Calculated properties

crystal	symmetry	theory	remark	result
Ca3WN3	Cmcm	r²SCAN	-	elastic constant (C11) 186 GPa; elastic constant (C12) 77.2 GPa; elastic constant (C13) 50.3 GPa; elastic constant (C22) 130 GPa; elastic constant (C23) 35.4 GPa; elastic constant (C33) 157 GPa
CoCuS₄Sn	Imma	r²SCAN	-	elastic constant (C44) 60.2 GPa; elastic constant (C55) 62.7 GPa; elastic constant (C66) 38.4 GPa
Cu₃FK₂O₁₂P₃Zn	P2₁/m	r²SCAN	-	elastic constant (C44) 11.5 GPa; elastic constant (C55) 47.8 GPa; elastic constant (C66) 31.7 GPa; elastic constant (C15) 21.5 GPa; elastic constant (C25) 3.5 GPa; elastic constant (C35) 8.8 GPa
F₆InVZn	C2	r2SCAN+U	-	elastic constant (C46) -4.1 GPa
I₂O₇Ti	Cmc2₁	r2SCAN+rVV10 and r2SCAN	-	elastic constant (C44) 39.0 GPa; elastic constant (C55) 46.6 GPa; elastic constant (C66) 38.5 GPa
PPdSn	P2₁/c	r²SCAN	-	elastic constant (C46) -1.3 GPa
In₂Sb	P3̄m1	r2SCAN+rVV10	-	elastic constant (C11) 64.7 GPa; elastic constant (C12) 37.0 GPa; elastic constant (C13) 28.6 GPa; elastic constant (C33) 61.1 GPa; elastic constant (C44) 20.7 GPa; elastic constant (C14) -3.7 GPa
HfV2H4	I41/a	r²SCAN	-	elastic constant (C16) 9.1 GPa
BCo₂HfSi	I4mm	r²SCAN	-	elastic constant (C11) 388 GPa; elastic constant (C12) 165 GPa; elastic constant (C13) 150 GPa; elastic constant (C33) 365 GPa; elastic constant (C44) 162 GPa; elastic constant (C66) 189 GPa
CaNiRhO4	C2/c	r2SCAN+U	-	elastic constant (C46) -5.8 GPa
CrGeTa	P6̄2m	r²SCAN	-	elastic constant (C11) 248 GPa; elastic constant (C12) 56.0 GPa; elastic constant (C13) 139 GPa; elastic constant (C33) 282 GPa; elastic constant (C44) 118 GPa
Ni₂O₆SbSc	R3	r2SCAN+U	-	elastic constant (C15) -4.2 GPa
Ca₂N₅TaW	Cmc2₁	r²SCAN	-	elastic constant (C44) 63.2 GPa; elastic constant (C55) 40.0 GPa; elastic constant (C66) 80.6 GPa
F₅OSrV	Pbcm	r²SCAN	elastically unstable	elastic constant (C11) 65.3 GPa; elastic constant (C12) 19.1 GPa; elastic constant (C13) 28.0 GPa; elastic constant (C22) 66.1 GPa; elastic constant (C23) 41.1 GPa; elastic constant (C33) 99.0 GPa
Sr2Au4Ga3Sn	P-4m2	r²SCAN	-	elastic constant (C11) 116 GPa; elastic constant (C12) 36.1 GPa; elastic constant (C13) 68.1 GPa; elastic constant (C33) 111 GPa; elastic constant (C44) 25.5 GPa; elastic constant (C66) 19.6 GPa
Rb5PuO6	C2/m	r²SCAN	-	elastic constant (C46) -2.6 GPa
AgCuSr₃	C2/m	r²SCAN	-	elastic constant (C46) -0.1 GPa
AgGa₂Sc₂	P4/mbm	r²SCAN	-	elastic constant (C11) 160 GPa; elastic constant (C12) 48.3 GPa; elastic constant (C13) 68.4 GPa; elastic constant (C33) 123 GPa; elastic constant (C44) 72.0 GPa; elastic constant (C66) 62.4 GPa
CrMn2SnN	P4/mmm	r²SCAN	-	elastic constant (C11) 187 GPa; elastic constant (C12) 61.1 GPa; elastic constant (C13) 49.0 GPa; elastic constant (C33) 197 GPa; elastic constant (C44) 54.4 GPa; elastic constant (C66) 68.2 GPa
BiCa₂SbZn	Pmmn	r2SCAN+rVV10	-	elastic constant (C11) 96.0 GPa; elastic constant (C12) 23.2 GPa; elastic constant (C13) 26.8 GPa; elastic constant (C22) 64.3 GPa; elastic constant (C23) 25.6 GPa; elastic constant (C33) 68.4 GPa
CrSe₃Sn	R3̄	r²SCAN	-	elastic constant (C15) 0.0 GPa
Bi₆O₂₀P₄Pb	P1̄	r²SCAN	-	elastic constant (C11) 149 GPa; elastic constant (C12) 25.4 GPa; elastic constant (C13) 49.5 GPa; elastic constant (C22) 121 GPa; elastic constant (C23) 44.5 GPa; elastic constant (C33) 101 GPa
Al₃CuSr	I4mm	r²SCAN	-	elastic constant (C11) 135 GPa; elastic constant (C12) 15.2 GPa; elastic constant (C13) 50.4 GPa; elastic constant (C33) 105 GPa; elastic constant (C44) 55.0 GPa; elastic constant (C66) 43.3 GPa
ScRu2RhC	P4/mmm	r²SCAN	-	elastic constant (C11) 496 GPa; elastic constant (C12) 126 GPa; elastic constant (C13) 129 GPa; elastic constant (C33) 470 GPa; elastic constant (C44) 121 GPa; elastic constant (C66) 128 GPa